Calculated properties

Calculations on C17H13CoN2Se2 (P-1, no. 2) with r²SCAN+rVV10 yield an average N Bader charge of -1.27 e, an average H Bader charge of 0.08 e, an average Co Bader charge of 0.65 e, an average C Bader charge of 0.05 e and an average Se Bader charge of -0.03 e.
Calculations on electron carriers in Mg6PdO8 (Fm-3m, no. 225) with HSE06 + SOC yield a Seebeck coefficient (1e+18 cm⁻³ doping, 900 K) of -704 uV/K, a Seebeck coefficient (1e+19 cm⁻³ doping, 900 K) of -506 uV/K, a Seebeck coefficient (1e+20 cm⁻³ doping, 900 K) of -310 uV/K and a Seebeck coefficient (1e+21 cm⁻³ doping, 900 K) of -130 uV/K.
Calculations on HfGa (Cmcm, no. 63) with r²SCAN yield a density of states at the Fermi level with spin-orbit coupling of 0.46 per eV per atom.
Calculations on Zn2InGaCl6 (C2/c, no. 15) with r²SCAN+rVV10 yield a distance between the nearest zinc and chlorine atoms of 2.22 Å, a distance between the nearest gallium and chlorine atoms of 2.98 Å and a distance between the nearest indium and chlorine atoms of 3.20 Å.
With r²SCAN, we obtain for Te on P's site next to a vacancy of P in zinc-blende GaP (F-43m) (remark: Te_P–v_P can rearrange into a lower defect) a metastable (+1/+2) CTL above the VBM of 0.63 eV and a metastable (0/+1) CTL above the VBM of 0.43 eV.
Calculations on SrTl3 (Pm-3m, no. 221) with r²SCAN yield a near-Fermi-level density of states (DOS, window half-width ≈ 0.2 eV) of 0.592 states/eV per atom and an average electron speed at the Fermi level of 8.705 10⁵ m/s.
Calculations on La2IrAu3Al4 (P-4m2) with r²SCAN yield a real permittivity ε′ at 633 nm of -3.1 and an Im(ε) at 633 nm of 14.
With r²SCAN+D3, we obtain for CsCl-type RuGa a unit-cell edge length a of 2.985 Å. When it is measured, a = 3.01 Å (CsCl type).
Calculations on cubic MgS (100) deposited on monoclinic BiVO4 (010) with r²SCAN+rVV10 yield an interface separation energy of 1.05 J/m^2, a shortest interatomic distance across the interface of 2.09 Å and a dipole potential step across the interface of -0.146 eV.
Calculations on AgCdGaTe3 (C2221, no. 20) (bands: hse06, direction: fastest, kelvin: 300, field: 20, length: 50) with ensemble Monte Carlo (on r²SCAN's valleys corrected by HSE06) yield an electron v_avg from x = 0 to 50 nm under an applied field of 20 kV/cm of 1.85 10⁷ cm/s and a Monte Carlo electron mobility along the field of 2300 cm² V⁻¹ s⁻¹.
With GGA-PBEsol, we obtain for a neutral tantalum vacancy (site 1 of 2) in HfTa4VC4 (P2/m, no. 10) (30-atom cell, chemical potentials of the pure elements) (remark: doubtful: it relaxed to a cell whose proportions differ from the given one's by over 8%) a formation energy of 5.63 eV.
Calculations on the (010) surface of Ba3BiRu2O9 (C2/c) (ending in half a plane of Ba2Bi2 over O, from the bulk band edges) with r²SCAN yield a VBM depth below vacuum of 3.17 eV.
Calculations on Zr2IrPt5 (Pbam, no. 55) with r²SCAN yield a ⟨ε2^inter⟩ (800–2500 nm) of 22.
Calculations on Ti3PtGa2 (P4/mmm) with r²SCAN yield a maximum integrated spin magnetization within an atomic sphere of 0.71 μ_B.
With r²SCAN with hybrid band edges, we obtain for the amorphous Mg0.7Ta0.3O1.45/Ge heterojunction (remark: a learned potential made the glass; this method failed its lab check) a conduction band offset (Mg0.7Ta0.3O1.45 minus Ge) of 2.639 eV and a valence band offset (barrier for holes from Ge into Mg0.7Ta0.3O1.45) of 2.986 eV.
Calculations on a bilayer with WSSe on top of PtSeS with r²SCAN+rVV10 with HSE06 band edges yield a band offset CBM(WSSe) − CBM(PtSeS) of 1.19 eV.
Calculations on rhombohedral HgIn (11-20) deposited on half-Heusler HoNiSb (110) with r²SCAN+rVV10 (remark: this method failed a lab check: work of separation) yield an interface separation energy of 1.60 J/m^2.
Calculations on Ag2MgCl2Br2 (Cmmm, no. 65) with HSE (remark: doubtful) yield a directionally averaged hole effective mass (harmonic mean) of 0.599 m₀.
Calculations on CdHgSe2 (P3m1, no. 156) with Stillinger-Weber (force field) (remark: without LO-TO splitting) yield a highest Γ-point phonon frequency of 254 1/cm.
With r²SCAN, we obtain for a neutral bismuth vacancy in Ca2BiScO6 (P21/c, no. 14) (Bi-rich) a formation energy before relaxation of 11.55 eV and a change in net magnetic moment of 1 μ_B.
With r²SCAN+rVV10, we obtain for Ba5Bi3O (I4/mcm) a Pugh's ductility index (B/G) of 1.43, a longitudinal wave velocity of 2.95 km s⁻¹, a transverse sound velocity of 1.77 km s⁻¹, a Debye-averaged speed of sound of 1.96 km s⁻¹, a T_Debye of 173 K and an amorphous limit of the lattice thermal conductivity of 0.32 W/(m·K).
Calculations on Mg2TiIn3S8 (R-3m, no. 166) with r²SCAN yield a calculated largest energy gap near the Fermi level of 1.026 eV and a calculated occupied-unoccupied gap of 0.449 eV.
Calculations on GdIr2B2 (Fddd) with r²SCAN yield a Vzz at the Gd nucleus of 17.4 ×10²¹ V/m², an electric field gradient asymmetry η at the gadolinium nucleus of 0.07, a Gd quadrupolar coupling constant CQ (absolute value) of 535 MHz, a max. NQR freq. (Gd) of 268 MHz, a Vzz at the B nucleus of 1.35 ×10²¹ V/m² and an electric field gradient asymmetry η at the boron nucleus of 0.95.
Calculations on a neutral germanium interstitial in GeSi8C (Imm2, no. 44) (50-atom cell, chemical potentials of the pure elements) with HSE (remark: doubtful: it includes the strain energy of another functional's geometry) yield a formation energy of -1.15 eV.
With r²SCAN+U and HSE06, we obtain for MgW2O6 (Pmn21) a static dielectric constant ε0 of 32.0.
With r²SCAN+U+rVV10, we obtain for FeSb(PO4)2 (P21/m, no. 11) a splitting between the top valence band and the next same-spin band of 0.00 eV.
With r²SCAN+rVV10, we obtain for RbAtBr2 (R-3m, no. 166) a Vzz at the Br nucleus of 39.6 ×10²¹ V/m², an electric field gradient asymmetry η at the bromine nucleus of 0.00, a Br quadrupolar coupling constant CQ (absolute value) of 296 MHz and a max. NQR freq. (Br) of 148 MHz.
Calculations on fluorite-type platinum dialuminide (Fm-3m, no. 225) with r²SCAN yield a critical temperature for superconductivity with Coulomb parameter μ* = 0.10 of 0.92 K and a critical temperature for superconductivity with Coulomb parameter μ* = 0.16 of 0.17 K.
Calculations on L12 FePd3 with r²SCAN+rVV10 yield a magnetization M of 1.11 Bohr magnetons per atom. Experimentally, it has a saturation moment per atom of 1.06 μB (Cu3Au type, 300 K).
Calculations on CrB-type niobium monoboride (under biaxial strain of -1.6% in the (001) plane) with r²SCAN yield a lowest ω_opt(Γ) (< 0 if imaginary) of 228.6 1/cm.
Calculations on electrons in AlN (R3m) with HSE06 + SOC yield a maximum PF/τ at 300 K of 8.6 ×10¹⁰ W/(m K² s), a maximum PF/τ at 600 K of 23 ×10¹⁰ W/(m K² s) and a maximum PF/τ at 900 K of 38 ×10¹⁰ W/(m K² s).
Calculations on FeHfSbO6 (P42nm, no. 102) with r²SCAN+U yield a G-modulus of 103 GPa, a tensile modulus of 266 GPa, a Poisson's ratio σ of 0.29, a calculated density of 7.18 g/cm3, an inverse volume compressibility of 208 GPa and a universal anisotropy index A^U of 1.3.